We ran WC on Fe3Pd3Pt2Ni2 [Pm] and found that its N(E) within ~0.2 eV of E$_F$ is 0.920 states/eV per atom, its spin polarisation in the vicinity of the Fermi level is -57.01 % and its highest spin magnetic moment among all atomic sites is 3.085 Bohr magnetons.

When a (110) film of Fe$_5$O$_8$ (roughly 10 Å in thickness, outermost O sites occupied by Se) is calculated with DFT-r2SCAN, the N(E) within ~0.2 eV of E$_F$ is 0.255 states/eV per atom, the spin polarisation in the vicinity of the Fermi level is -81.25 % and the highest spin magnetic moment among all atomic sites is 3.988 Bohr magnetons.

When MoCo2Pt [I4/mmm] is calculated with DFT-PBEsol, the N(E) within ~0.2 eV of E$_F$ is 1.093 states/eV per atom, the Fermi velocity averaged over the Fermi surface is 2.619 10⁵ m/s, the spin polarisation in the vicinity of the Fermi level is -19.57 % and the highest spin magnetic moment among all atomic sites is 0.549 Bohr magnetons.

When NbZn6Sn [P4/mmm] (on the lattice of NbPd6Sn) is calculated with DFT-r2SCAN, the N(E) within ~0.2 eV of E$_F$ is 0.344 states/eV per atom.